First-principles data

Ba₈SbP₃ (Amm2); hybrid DFT (HSE06) (remark: doubtful: the cell and its end members may not have kept one structure); energy of mixing from Ba2Sb and Ba2P in the I4/mmm structure 16.66 meV/atom